Computed values

Q: What does DFT (r2SCAN) give for D03 Fe3Ga [Fm-3m]?
A: The net moment per formula unit is 7.69 μB.

Q: What does B3LYP give for Sn11Ge12TeO48 [Cmmm]?
A: The magnetic moment is 0.00 μB/formula unit.

Q: What does HSEsol give for LiGaSnS4 [I-4]?
A: The magnetic moment is 0.00 μB per formula unit.

Task: estimate the r2SCAN+rVV10 result for CaGe2O3 [Pnma].
Answer: net moment 0.00 μB/formula unit

Task: estimate the DFT (r2SCAN) result for ThCr2Si2-type KNi2Se2 [I4/mmm].
Answer: net magnetic moment 2.37 μB per formula unit

Task: estimate the DFT (PBEsol) result for Fe3Rh2 [P4/mmm].
Answer: net magnetic moment 10.90 μB/formula unit

Task: estimate the DFT-LDA result for AgMnTe2 [R3m] (remark: not the ground state).
Answer: total magnetic moment per formula unit 2.38 μ_B

Task: estimate the DFT (r2SCAN) result for FeNiPt3 [C2/c].
Answer: magnetic moment 5.2 μB per formula unit

Q: What does DFT (r2SCAN) give for VCo6Zn5 [Cmmm]?
A: The net moment is 0.00 μB/formula unit.

Q: What does DFT (r2SCAN) give for LiMgAlH6 [P6_3]?
A: The total magnetic moment per formula unit is 0.00 μB.

Task: estimate the r2SCAN+rVV10 result for mercury(II) orthoarsenate [P2_1/c].
Answer: net magnetic moment 0.00 μB/formula unit

Task: estimate the DFT (r2SCAN) result for millerite (NiS) [R3m].
Answer: total spin moment per formula unit 0.00 μB